VPd2Pt in I4/mmm, #139 by r²SCAN → heat of formation -0.36 eV atom⁻¹
LaMgPt2Zn2 in P-3m1 by r²SCAN → incompressibility 103 GPa
NbSn2 contact on O-terminated diamond(001) by r²SCAN with HSE06 band edges (remark: this method failed its lab check) → Ec − EF at the interface 3.42 eV, EF − Ev at the interface 1.88 eV
Ag3OsBr2Cl6 in C2/m, #12 by r²SCAN+rVV10 shifted to the HSE06 gap → n(0) 3.53, electronic dielectric constant 12.5, real refractive index (589 nm) 1.86, long-wavelength refractive-index anisotropy 1.399, refractive-index anisotropy at 589 nm 1.282, direct absorption onset at α = 1 μm⁻¹ 0.70 eV
Mg3(BO3)2 (trimagnesium diborate) in Pnnm, #58, interstitial Mg (Mg(i)), in the growth that favours it most by r²SCAN with HSE06 band edges (remark: further charges may be stable) → formation energy with the Fermi level at midgap 1.72 eV
LaRuSi3 in I4mm, #107 by GGA-PBEsol → mean density of states in a window of roughly ±0.2 eV centred on EF 0.367 states/eV per atom
ordered Zr0.75Ti0.25Si in Cm, #8 by PET-MAD-S 1.6 (machine-learned potential) → incompressibility 133 GPa
Cs2UCl4F2 in P-1 by r²SCAN+U → energy above the ground-state hull 10 meV/atom, theoretical density 4.14 g cm⁻³
NaRhS2 in R-3m by r²SCAN → cell volume per atom 17.6 A^3/atom
ordered Mg0.5Hg0.5Te in I-42d, #122 by r²SCAN + spin-orbit coupling → intrinsic conductivity per unit relaxation time (σ/τ) at T = 600 K 0.00014 ×10¹⁸ per Ω m s, intrinsic conductivity per unit relaxation time (σ/τ) at T = 900 K 0.0073 ×10¹⁸ per Ω m s
Y3CuGa3Sn2 in P-62m by r²SCAN → cell volume per atom 21.9 A^3/atom
BaIn2Sn3 in C2/m, #12 by r²SCAN → Sn–Sn nearest-neighbor distance 2.93 angstrom, dNN(In–Sn) 3.00 angstrom, dNN(Ba–Sn) 3.63 angstrom